compound	space group	functional	electronic contribution to the dielectric constant from r2SCAN
Zn₃Bi₂S₆	No. 217	DFT-r2SCAN	5.71
MgThSbN	No. 129	DFT-r2SCAN	10.51
Al₄CdO₇	No. 15	DFT-r2SCAN	2.85
Sn₂InBr₅	No. 140	DFT-r2SCAN	6.01
Al₅CuSe₈	No. 216	DFT-r2SCAN	7.39
Zn₂TlK₃Si₂Te₈	No. 16	DFT-r2SCAN	6.97
Y₂RaF₈	No. 12	DFT-r2SCAN	2.47
RaPo	Fm-3m	DFT-r2SCAN	5.79
NbKS₂	No. 194	DFT-r2SCAN	10.65
AlCuSi₂As₄	No. 121	DFT-r2SCAN	13.07
Al₃MgGeN₅	No. 4	DFT-r2SCAN	4.37
MgAg₂SiSe₄	No. 82	DFT-r2SCAN	6.18
SmInS3	Pmc21	DFT-r2SCAN	7.14
ZnMg₂S₃	No. 9	DFT-r2SCAN	4.25
ZnSiAsP	No. 24	DFT-r2SCAN	10.18
Zn₃Se₂Cl₂	No. 115	DFT-r2SCAN	4.03
BaZnOS (barium zinc oxysulfide)	No. 63	DFT-r2SCAN	4.75
CsTeSe3	P21/c	DFT-r2SCAN	8.44